{"formula": "hexagonal Ti4SnSb3", "sg": "P63/mmc", "xc": "r2SCAN", "unit cell volume (16 atoms) [Å³]": 354.1}